Calculated properties

Pd5Al (space group Cmmm)
functional: HSE06 hybrid DFT
conventional cell volume (12 atoms): 175.8 Å³

Ca<sub>3</sub>AlO (space group Pm-3m)
functional: r2SCAN meta-GGA
cell volume: 112.1 Å³
number of atoms in the cell: 5